Simulation summary

Crystal; Space group; System; Theory; Result
Ga2MnMgO6; #146; 300 K; r2SCAN+U; "lattice thermal conductivity κL in the a direction 12 W/mK; b-axis lattice thermal conductivity 12 W/mK; lattice thermal conductivity along [001] 12 W/mK"
Na4Ag2AsP; Amm2; -; DFT (r2SCAN); "nearest-neighbour Ag–P distance 2.44 angstrom; nearest-neighbour Ag–As distance 2.54 angstrom; nearest-neighbour Na–As distance 3.00 angstrom; nearest-neighbour Na–P distance 3.00 angstrom"